formula  method  remark  result  measured
MnSi/Ge (001)  r2SCAN with HSE06 band edges  this method failed a lab check: a barrier's change between two contacts on one III–V crystal; this method failed a lab check: a barrier's change between two nitrides or other such compounds on Si or Ge  electron Schottky barrier 0.51 eV; hole Schottky barrier 0.14 eV  -
R-3m PtCoO2 (01-12) deposited on P-3m1 MgO2H2 (0001)  r2SCAN+rVV10 with HSE06 band edges  this method failed a lab check: a barrier's change between two metals on one substrate  electron Schottky barrier 4.98 eV; hole Schottky barrier 1.57 eV  -
Ni (001)/ZnF2 (100) stack  r2SCAN+rVV10 with HSE06 band edges  -  electron Schottky barrier 1.76 eV  -
Im-3m V (100) deposited on Fd-3m Ge (100)  r2SCAN+rVV10 with HSE06 band edges  this method failed a lab check: a barrier's change between two metals on one substrate  electron Schottky barrier 0.712 eV; hole Schottky barrier -0.0415 eV  -
InGaSb2 with an a-SiO1.45N0.36 overlayer  r2SCAN with hybrid band edges  a learned potential made the glass; this method failed its lab check  CBO (SiO1.45N0.36 − InGaSb2) 3.943 eV; VBO (InGaSb2 − SiO1.45N0.36) 3.332 eV  -
Fm-3m NiSi2(111) on P-3m1 Ge2Sb2Te5(0001)  r2SCAN+rVV10 with HSE06 band edges  this method failed a lab check: a barrier's change between two metals on one substrate  electron Schottky barrier -0.07 eV; hole Schottky barrier 0.40 eV  -
CrP2 on AlN(0001)  r2SCAN with HSE06 band edges  this method failed its lab check  electron Schottky barrier 2.08 eV; hole Schottky barrier 3.53 eV  -
ScSi/AlAs (001)  r2SCAN with HSE06 band edges  this method failed a lab check: a barrier's change between two contacts on one III–V crystal; this method failed a lab check: a barrier's change between two nitrides or other such compounds on Si or Ge  electron Schottky barrier 0.68 eV; hole Schottky barrier 1.31 eV  -
I4/mmm TiH2 (101) deposited on I-42d ZnGeP2 (101)  r2SCAN+rVV10 with HSE06 band edges  this method failed a lab check: a barrier's change between two metals on one substrate  electron Schottky barrier 1.19 eV; hole Schottky barrier 0.674 eV  -
AuIn2 (111)/ML SnSe2 junction  r2SCAN+rVV10 with HSE06 band edges  this method failed a lab check: a barrier's change between two contacts, against spectra  electron Schottky barrier 0.045 eV; hole Schottky barrier 1.39 eV  -
Rh(111) on KCl(110) (rock salt structure)  r2SCAN+rVV10 with HSE06 band edges  -  electron Schottky barrier 2.78 eV  -
TaSi2/CdSe (0001)  r2SCAN with HSE06 band edges  this method failed a lab check: a barrier's change between two contacts on one III–V crystal; this method failed a lab check: a barrier's change between two nitrides or other such compounds on Si or Ge  electron Schottky barrier -0.218 eV; hole Schottky barrier 1.63 eV  -
P63/mmc Cr2AlC(0001) on Pbam Bi2Al4O9(010)  r2SCAN+rVV10 with HSE06 band edges  this method failed a lab check: a barrier's change between two metals on one substrate  electron Schottky barrier 1.23 eV; hole Schottky barrier 2.63 eV  -
ScSi on Si(001), with segregated Ag  r2SCAN with HSE06 band edges  this method failed its lab check  electron Schottky barrier 0.45 eV; hole Schottky barrier 0.67 eV  -
Fe5Si3/Si (110)  r2SCAN with HSE06 band edges  -  electron Schottky barrier 0.437 eV; hole Schottky barrier 0.682 eV  -
I4/m Ti5Te4 (100) deposited on Pm-3m BaSnO3 (110)  r2SCAN+rVV10 with HSE06 band edges  this method failed a lab check: a barrier's change between two metals on one substrate  electron Schottky barrier -0.325 eV; hole Schottky barrier 2.91 eV  -
CaSi/GaP (001)  r2SCAN with HSE06 band edges  this method failed a lab check: a barrier's change between two contacts on one III–V crystal; this method failed a lab check: a barrier's change between two nitrides or other such compounds on Si or Ge  electron Schottky barrier 0.830 eV; hole Schottky barrier 1.40 eV  -
P63/mmc Ti2InN(0001) on Fm-3m ZrO2(111)  r2SCAN+rVV10 with HSE06 band edges  this method failed a lab check: a barrier's change between two metals on one substrate  electron Schottky barrier 0.71 eV; hole Schottky barrier 4.28 eV  -
P-3m1 Sc2C(0001) on Pnma LaAsTe(001)  r2SCAN+rVV10 with HSE06 band edges  this method failed a lab check: a barrier's change between two metals on one substrate  electron Schottky barrier -0.20 eV; hole Schottky barrier 0.65 eV  -
Ti2Pd3/4H-SiC (0001)  r2SCAN with HSE06 band edges  this method failed its lab check  electron Schottky barrier 1.51 eV; hole Schottky barrier 1.63 eV  -
Fd-3m TiW (110) [bcc (110)] deposited on Cc Cu2GeSe3 (010), lattice match 2  r2SCAN+rVV10 with HSE06 band edges  this method failed a lab check: a barrier's change between two metals on one substrate  electron Schottky barrier -0.132 eV; hole Schottky barrier 0.615 eV  -
Pm-3m ZrRh3 (111) deposited on R-3 La4Ti3O12 (0001)  r2SCAN+rVV10 with HSE06 band edges  this method failed a lab check: a barrier's change between two metals on one substrate  electron Schottky barrier 0.60 eV; hole Schottky barrier 3.89 eV  -
Fm-3m Ac (111) deposited on Fm-3m SrF2 (111)  r2SCAN+rVV10 with HSE06 band edges  this method failed a lab check: a barrier's change between two metals on one substrate  electron Schottky barrier 1.32 eV; hole Schottky barrier 7.75 eV  -
P-6m2 WC(10-11) on P-3m1 Ge2Sb2Te5(0001)  r2SCAN+rVV10 with HSE06 band edges  this method failed a lab check: a barrier's change between two metals on one substrate  electron Schottky barrier -0.127 eV; hole Schottky barrier 0.460 eV  -
NiSi2 (111)/ML WSSe (Se side down) junction  r2SCAN+rVV10 with HSE06 band edges  this method failed a lab check: a barrier's change between two contacts, against spectra  electron Schottky barrier 1.07 eV; hole Schottky barrier 0.864 eV  -
Fm-3m Ag (111) deposited on R-3c Al2O3 (01-12)  r2SCAN+rVV10 with HSE06 band edges  this method failed a lab check: a barrier's change between two metals on one substrate  electron Schottky barrier 3.91 eV; hole Schottky barrier 4.28 eV  Ag on Al2O3: Schottky barrier for electrons = 2.71 eV (film, 77 K, 2.5 nm thermally grown AlOx tunnel barrier, Fowler-Nordheim tunnelling onset)
InGaAs2 with an a-LaYO3 overlayer  r2SCAN with hybrid band edges  a learned potential made the glass; this method failed its lab check  CBO (LaYO3 − InGaAs2) 2.634 eV; VBO (InGaAs2 − LaYO3) 2.231 eV  -
YNi5/GaN (0001)  r2SCAN with HSE06 band edges  this method failed its lab check  electron Schottky barrier 1.50 eV; hole Schottky barrier 1.65 eV  -
Ni (001)/MgO (110) stack  r2SCAN+rVV10 with HSE06 band edges  -  electron Schottky barrier 3.16 eV  -
C2/m Nb2Se (001) deposited on I-42d MgGeAs2 (110)  r2SCAN+rVV10 with HSE06 band edges  this method failed a lab check: a barrier's change between two metals on one substrate  electron Schottky barrier 1.21 eV; hole Schottky barrier 0.300 eV  -
Cu2Sb/AlGaN2 (000-1)  r2SCAN with HSE06 band edges  this method failed its lab check  electron Schottky barrier 2.41 eV; hole Schottky barrier 1.77 eV  -
Pt3Sn (111)/β-gallia-structured Ga2O3 (100) stack  r2SCAN+rVV10 with HSE06 band edges  -  electron Schottky barrier 1.12 eV  -